Simulation summary

With DFT (LDA), we obtain for Li2GeF6 (space group P321) a CBM effective mass of 0.80 mₑ.
Calculations on a sheet of BiSb3SeTe5 (+1% uniaxial strain in its plane, at right angles to a shortest lattice vector) with DFT (r2SCAN) yield a CBM effective mass of 0.12 mₑ.
Calculations on CsCl-type CsBr (space group Pm-3m) with TPSS yield a CBM effective mass of 0.32 mₑ.
Calculations on Ag2AsPO6 (space group C2/m) with DFT (r2SCAN) yield a CBM effective mass of 0.45 mₑ.